Ge2 O5 Sr1 (P1̄), wavelength: 193, thickness: 2000, diameter: 80, bias: 5, gap: HSE06, bands: semilocal by AMSET (on r2SCAN's bands) -> electron mobility in the photodiode 92.1 cm² V⁻¹ s⁻¹, μp in the photodiode 2.4 cm² V⁻¹ s⁻¹